Task: estimate the DFT-r2SCAN result for trigonal BaCu₂GeS₄ (space group #152).
Answer: hole mass (in the ab plane) 0.92 m_e and hole mass (along c) 3.9 m_e

Task: estimate the r²SCAN+U result for rhombohedral YMn₃(BO₃)₄ (space group #146).
Answer: hole mass (in the ab plane) 6.6 m_e and hole mass (along c) 7.6 m_e

Task: estimate the r²SCAN+rVV10 result for monoclinic AsSBr (space group #14).
Answer: hole mass (at 19° from [101]) 1.3 m_e, hole mass (at 6° from [10−1]) 3.6 m_e and hole mass (along b) 4.6 m_e

Q: What does r²SCAN+rVV10 give for CsK4AgP2 (space group P63/mmc)?
A: The hole mass (in the ab plane) is 6.0 m_e and the hole mass (along c) is 9.7 m_e.

Task: estimate the r²SCAN+rVV10 result for triclinic C₁₄H₁₀O₁₀ (space group #2).
Answer: hole mass (at 31° from [101]) 2.0 m_e, hole mass (at 7° from [10−1]) 7.7 m_e and hole mass (at 4° from the normal to the ac plane) 16 m_e

Q: What does r²SCAN+rVV10 give for MgIn2Te4 (space group P-42m)?
A: The hole mass (in the ab plane) is 0.74 m_e and the hole mass (along c) is 0.85 m_e.

Task: estimate the r²SCAN+rVV10 result for triclinic AgRuH₂Cl₈ (space group #2).
Answer: hole mass (along c) 1.5 m_e and hole mass (at 2° from [110]) 3.3 m_e

Task: estimate the r²SCAN+rVV10 result for HgGaAlSe4 (space group I-4).
Answer: hole mass (in the ab plane) 0.74 m_e and hole mass (along c) 0.79 m_e

Q: What does r²SCAN+rVV10 give for tetragonal LiIn₄Cl₅ (space group #87)?
A: The hole mass (in the ab plane) is 1.6 m_e and the hole mass (along c) is 2.1 m_e.

Q: What does DFT-r2SCAN give for K2BaCr2O8 (space group R-3m)?
A: The hole mass (in the ab plane) is 2.4 m_e.

Q: What does r²SCAN+rVV10 give for monoclinic MoO₂ICl (space group #9)?
A: The hole mass (at 5° from the normal to the bc plane) is 1.5 m_e, the hole mass (at 5° from c) is 1.6 m_e and the hole mass (along b) is 6.0 m_e.

Task: estimate the r²SCAN+rVV10 result for triclinic PuBr₃F (space group #1).
Answer: hole mass (at 13° from [10−1]) 1.3 m_e, hole mass (at 12° from [1−11]) 6.1 m_e and hole mass (at 12° from the normal to the ac plane) 30 m_e